1. WMn2Ge (P4/mmm): LDA elastic stiffness constant C13 197.9 GPa, elastic stiffness constant C33 477.4 GPa, elastic stiffness constant C44 87.37 GPa, Hill-averaged Poisson ratio 0.332, v_L (polycrystal) 5.854 km/s, speed of sound (shear waves, polycrystal) 2.936 km/s
2. Ba4SbTe2Cl (I4/mmm): PBEsol elastic stiffness constant C13 8.15 GPa, elastic stiffness constant C33 60.63 GPa, elastic stiffness constant C44 10.32 GPa, Hill-averaged Poisson ratio 0.259, v_L (polycrystal) 3.213 km/s, speed of sound (shear waves, polycrystal) 1.833 km/s